DFT results

With AM05, we obtain for BeAg2GeSe4 in I-4 a volume of the conventional unit cell (Z = 2) of 361.9 Å³. Calculations on cubic LiPd₇ in Fm-3m, cubic with DFT (r2SCAN) yield a volume of the conventional unit cell of 466.9 Å³ and a number of atoms in the cell of 32.